Calculated properties

Formula & Symmetry & Functional & Remark & Piezoelectric strain coefficient (d31) [pC/N] & Piezoelectric strain coefficient (d32) [pC/N] & Piezoelectric strain coefficient (d33) [pC/N] & Piezoelectric strain coefficient (d34) [pC/N] & Piezoelectric strain coefficient (d35) [pC/N] & Piezoelectric strain coefficient (d36) [pC/N] \\
\hline
SnMn2NiO6 & #1 & r2SCAN+U and HSE06 & signs depend on the cell's orientation & -2.3 & 0.7 & 1.0 & 2.7 & 0.0 & -0.8 \\